Zn5TeSe4 in I-4m2 | ensemble Monte Carlo (on r2SCAN's valleys corrected by HSE06) | electron drift velocity reduction from E_peak to 2E_peak 33 % | maximum electron drift velocity 1.72 10⁷ cm/s | electric field to reach 90% of the maximum electron drift velocity 20 kV/cm | electron mobility parallel to the electric field (Monte Carlo) 920 cm² V⁻¹ s⁻¹ | threshold field E_th for peak electron velocity 26 kV/cm | average carrier energy for electrons under a 100 kV/cm applied field 0.989 eV
tetragonal CuGaSnSe4 in I-4 | ensemble Monte Carlo (on r2SCAN's valleys corrected by HSE06) | electron drift velocity reduction from E_peak to 2E_peak 26 % | maximum electron drift velocity 1.19 10⁷ cm/s | electric field to reach 90% of the maximum electron drift velocity 14 kV/cm | electron mobility parallel to the electric field (Monte Carlo) 980 cm² V⁻¹ s⁻¹ | threshold field E_th for peak electron velocity 20 kV/cm | average carrier energy for electrons under a 100 kV/cm applied field 0.400 eV